Computed values

rocksalt ScS [Fm-3m]; r2SCAN; relative increase in electrical resistivity with temperature at 300 K 0.36 % per K; electrical resistivity at 77 K 5.6 uOhm cm; electrical resistivity ρ at 300 K of a 8 nm wire oriented along the most favourable of the three axes 39 uOhm cm; current-weighted electron mean free path at 300 K 2.7 nm; τ_Drude (300 K) 3.3 fs; κe (Wiedemann–Franz, 300 K) 22 W m⁻¹ K⁻¹
AgRuSc2 [P4/mmm]; r2SCAN; relative increase in electrical resistivity with temperature at 300 K 0.36 % per K; electrical resistivity at 77 K 2.1 uOhm cm; electrical resistivity ρ at 300 K of a 8 nm wire oriented along the most favourable of the three axes 12 uOhm cm; current-weighted electron mean free path at 300 K 11 nm; τ_Drude (300 K) 16 fs; κe (Wiedemann–Franz, 300 K) 63 W m⁻¹ K⁻¹
Ca4Ir7Sb6 [Im-3m]; r2SCAN; relative increase in electrical resistivity with temperature at 300 K 0.35 % per K; electrical resistivity at 77 K 18 uOhm cm; electrical resistivity ρ at 300 K of a 8 nm wire oriented along the most favourable of the three axes 140 uOhm cm; current-weighted electron mean free path at 300 K 4.6 nm; τ_Drude (300 K) 13 fs; κe (Wiedemann–Franz, 300 K) 7.6 W m⁻¹ K⁻¹
RhYB4 [Pbam]; PBEsol; relative increase in electrical resistivity with temperature at 300 K 0.50 % per K; electrical resistivity at 77 K 2.3 uOhm cm; electrical resistivity ρ at 300 K of a 8 nm wire oriented along the most favourable of the three axes 50 uOhm cm; current-weighted electron mean free path at 300 K 6.7 nm; τ_Drude (300 K) 14 fs; κe (Wiedemann–Franz, 300 K) 19 W m⁻¹ K⁻¹
AlHf2 [I4/mcm]; r2SCAN; relative increase in electrical resistivity with temperature at 300 K 0.36 % per K; electrical resistivity at 77 K 8.9 uOhm cm; electrical resistivity ρ at 300 K of a 8 nm wire oriented along the most favourable of the three axes 37 uOhm cm; current-weighted electron mean free path at 300 K 3.2 nm; τ_Drude (300 K) 7.6 fs; κe (Wiedemann–Franz, 300 K) 16 W m⁻¹ K⁻¹
TiAlN2 [P4/mmm]; r2SCAN; relative increase in electrical resistivity with temperature at 300 K 0.43 % per K; electrical resistivity at 77 K 1.2 uOhm cm; electrical resistivity ρ at 300 K of a 8 nm wire oriented along the most favourable of the three axes 20 uOhm cm; current-weighted electron mean free path at 300 K 8.8 nm; τ_Drude (300 K) 10 fs; κe (Wiedemann–Franz, 300 K) 55 W m⁻¹ K⁻¹
IrRuMg4Ge2 [P-6m2]; PBEsol with spin–orbit coupling; relative increase in electrical resistivity with temperature at 300 K 0.36 % per K; electrical resistivity at 77 K 5.5 uOhm cm; electrical resistivity ρ at 300 K of a 8 nm wire oriented along the most favourable of the three axes 32 uOhm cm; current-weighted electron mean free path at 300 K 5.0 nm; τ_Drude (300 K) 7.2 fs; κe (Wiedemann–Franz, 300 K) 24 W m⁻¹ K⁻¹
AuPt4Y [F-43m]; r2SCAN; relative increase in electrical resistivity with temperature at 300 K 0.34 % per K; electrical resistivity at 77 K 5.6 uOhm cm; electrical resistivity ρ at 300 K of a 8 nm wire oriented along the most favourable of the three axes 42 uOhm cm; current-weighted electron mean free path at 300 K 5.1 nm; τ_Drude (300 K) 7.1 fs; κe (Wiedemann–Franz, 300 K) 30 W m⁻¹ K⁻¹
InCa [I4/mmm]; r2SCAN; relative increase in electrical resistivity with temperature at 300 K 0.35 % per K; electrical resistivity at 77 K 5.1 uOhm cm; electrical resistivity ρ at 300 K of a 8 nm wire oriented along the most favourable of the three axes 19 uOhm cm; current-weighted electron mean free path at 300 K 9.3 nm; τ_Drude (300 K) 12 fs; κe (Wiedemann–Franz, 300 K) 29 W m⁻¹ K⁻¹
ordered TiSb0.5P0.5 [P63/mmc]; r2SCAN; relative increase in electrical resistivity with temperature at 300 K 0.40 % per K; electrical resistivity at 77 K 2.9 uOhm cm; electrical resistivity ρ at 300 K of a 8 nm wire oriented along the most favourable of the three axes 64 uOhm cm; current-weighted electron mean free path at 300 K 12 nm; τ_Drude (300 K) 31 fs; κe (Wiedemann–Franz, 300 K) 23 W m⁻¹ K⁻¹
In4As3S [I-42m]; r2SCAN; relative increase in electrical resistivity with temperature at 300 K 0.35 % per K; electrical resistivity at 77 K 8.8 uOhm cm; electrical resistivity ρ at 300 K of a 8 nm wire oriented along the most favourable of the three axes 75 uOhm cm; current-weighted electron mean free path at 300 K 6.7 nm; τ_Drude (300 K) 9.4 fs; κe (Wiedemann–Franz, 300 K) 16 W m⁻¹ K⁻¹
Al3Ta5C [P63/mcm]; PBEsol with spin–orbit coupling; relative increase in electrical resistivity with temperature at 300 K 0.37 % per K; electrical resistivity at 77 K 11 uOhm cm; electrical resistivity ρ at 300 K of a 8 nm wire oriented along the most favourable of the three axes 44 uOhm cm; current-weighted electron mean free path at 300 K 5.1 nm; τ_Drude (300 K) 13 fs; κe (Wiedemann–Franz, 300 K) 11 W m⁻¹ K⁻¹